First-principles data

1. YZnGa (P63/mmc): DFT-r2SCAN Y-4d N(E$_{F}$) per eV per Y atom 0.80, Zn-3d N(E$_{F}$) per eV per Zn atom 0.015, Ga-4s N(E$_{F}$) per eV per Ga atom 0.006, Ga-4p N(E$_{F}$) per eV per Ga atom 0.23